DFT results

(001) cobalt monogermanide surface (CoGe) (space group Pnma, #62), thickness t = 12.1 Å | PBEsol+DMFT | linear specific heat coefficient γ: 4.890 mJ/(mol K²)
Co2Al (space group P6_3/mmc, #194) | PBEsol+DMFT | linear specific heat coefficient γ: 26.589 mJ/(mol K²)
NbIrCo4 (space group F-43m) | PBEsol+DMFT | linear specific heat coefficient γ: 86.22 mJ/(mol K²)
ReFePd (space group P3m1, #156) | PBEsol+DMFT (remark: not the ground state) | linear specific heat coefficient γ: 9.132 mJ/(mol K²)